Simulation summary

r2SCAN run on GaRhF6 [R-3] finished: Fröhlich α (electrons) = 4.07, electron polaron binding energy E_p = 267 meV, electron polaron mass = 7.9 mₑ, hole Fröhlich coupling constant = 6.44, effective LO phonon energy ħω_LO = 62 meV
r2SCAN run on Sr2Pd4Zn3Ge [P-4m2] finished: g(E_F) = 0.50 per eV per atom
r2SCAN+SOC run on ScSbO4 [Cmmm], mobile electrons finished: Seebeck coefficient at 600 K and a carrier concentration of 1e+18 cm⁻³ = -462 μV/K, Seebeck coefficient at 600 K and a carrier concentration of 1e+19 cm⁻³ = -268 μV/K, Seebeck coefficient at 600 K and a carrier concentration of 1e+20 cm⁻³ = -105 μV/K
MGGAC run on As4Se2S3 [C2/c], uniaxial [100] strain of -2.4% finished: median optical transition energy E_med = 4.854 eV